Q: What does r2SCAN+D3(BJ) give for a sheet of TaMnTe2 (space group P21/c) (2 layers)?
A: The cleavage energy is 0.5 J/m².

Task: estimate the r²SCAN result for PbCs₂Br₄ (space group No. 12) (under biaxial strain of -1% in the (010) plane).
Answer: lattice constant a 13.87 Å, lattice constant b 4.673 Å, lattice constant c 9.506 Å, density 4.705 g/cm³, mean distance to the nearest neighbour 3.212 Å and shortest distance from Pb to its first shell of neighbours 3.011 Å

Task: estimate the r2SCAN+rVV10 result for the C15 MgCu₂(111)/cubic NaBr(100) interface (remark: this method failed a lab check: work of separation).
Answer: work of separation 0.487 J/m²

Task: estimate the r2SCAN+rVV10 result for the tetragonal MoO₂(100)/tetragonal Sr₃SiO₅(110) interface (remark: this method failed a lab check: work of separation).
Answer: work of separation 1.33 J/m²

Q: What does r2SCAN+rVV10 give for Ag3NbCl8 (space group C222)?
A: The mean electron effective mass is 4.10 electron masses.

Task: estimate the DD-RSH-CAM result for an Al substitutional on Ge (Al_Ge) in alpha-GeSe (space group No. 62).
Answer: relaxation energy (hole capture at charge -1) 0.33 eV, mean phonon energy (hole capture at charge -1) 16 meV and emission width at 300 K (hole capture at charge -1) 0.31 eV

Q: What does r2SCAN+D3(BJ)+SOC give for Ga₂Cu₂CaBa (space group No. 164)?
A: The formation energy is -0.3 eV per atom.

Task: estimate the r2SCAN+U result for V₃O₄ (space group No. 141).
Answer: formation energy -2.4 eV per atom

Task: estimate the r2SCAN+rVV10 result for RbBeCl3 (space group C2/m).
Answer: volume 25 Å³ per atom

Task: estimate the r2SCAN+rVV10 result for Sr₆SbP₂Cl₃ (space group No. 12).
Answer: volume 31 Å³ per atom

Q: What does r²SCAN give for SnInLa₂ (space group No. 38)?
A: The field gradient Vzz (In) is -11.1 ×10²¹ V/m², the field gradient's asymmetry (In) is 0.78, the quadrupole coupling size (In) is 207 MHz, the highest NQR line (In) is 32.7 MHz, the field gradient Vzz (Sn) is -9.90 ×10²¹ V/m² and the field gradient's asymmetry (Sn) is 0.55.

Task: estimate the r²SCAN result for a neutral missing Sb atom (v_Sb) (next to 1 Ga and 3 In) in GaIn₄As₃Sb₂ (space group No. 8) (periodic cell with 30 atoms) (remark: doubtful: the moment doesn't fit the electron count, so bands are partly filled on this k-mesh).
Answer: net spin moment of the cell 0.875 μB and largest spin moment on one atom 0.089 μB